Computed values

According to r2SCAN, dimanganese nitride (Mn<sub>2</sub>N) [P-31m] has a first-neighbor distance r(Mn–N) of 2.02 angstrom.